Computed values

We ran DFT (r2SCAN) on α-CsHF2 and found that its mh* (ab plane) is 5.1 mₑ and its c-axis hole effective mass is 5.4 mₑ. When SmKP2S6 (space group P21, monoclinic) is calculated with DFT (r2SCAN), the hole mass 3° off [10−1] is 1.2 mₑ, the mh* (∥ b) is 4.7 mₑ and the hole mass 21° off [101] is 8.1 mₑ. When KNOF2 (space group Pnma) is calculated with DFT (r2SCAN), the mh* (∥ b) is 13 mₑ and the c-axis hole effective mass is 18 mₑ. We ran r2SCAN+U on PaCoNaO4 (space group Imma, orthorhombic) and found that its mh* (∥ b) is 3.4 mₑ, its c-axis hole effective mass is 5.6 mₑ and its hole effective mass along [100] is 14 mₑ. We ran r2SCAN+U on Ba2CoB2O6 (space group C2/m, monoclinic) and found that its mh* (∥ b) is 7.3 mₑ and its hole effective mass mh* at 7° from the (001) normal is 33 mₑ. When Al2TlRbCl8 (space group R-3, rhombohedral) is calculated with r2SCAN+rVV10, the mh* (ab plane) is 3.5 mₑ and the c-axis hole effective mass is 34 mₑ. We ran r2SCAN+rVV10 on Cs3KAg2As2 (space group Pm) and found that its hole mass 11° off [10−1] is 1.5 mₑ, its hole mass 7° off [101] is 3.0 mₑ and its mh* (∥ b) is 4.0 mₑ. When LaTm3S6 (space group P21/m) is calculated with DFT (r2SCAN), the hole mass 4° off [10−1] is 0.33 mₑ, the mh* (∥ b) is 1.2 mₑ and the hole mass 6° off [101] is 1.7 mₑ. We ran DFT (r2SCAN) on NbUCsO6 (space group P21/c, monoclinic) and found that its hole effective mass along [100] is 5.6 mₑ and its mh* (∥ b) is 15 mₑ. We ran r2SCAN+U on GeMoO4 (space group I41md, tetragonal) and found that its mh* (ab plane) is 2.4 mₑ and its c-axis hole effective mass is 4.3 mₑ. We ran DFT (r2SCAN) on Ba2Gd(CO3)2F3 (space group Pbcn) and found that its hole effective mass along [100] is 9.8 mₑ and its c-axis hole effective mass is 32 mₑ. When C6O2F4 (space group P21/c, monoclinic) is calculated with r2SCAN+rVV10, the hole effective mass along [100] is 8.0 mₑ and the mh* (∥ b) is 9.7 mₑ.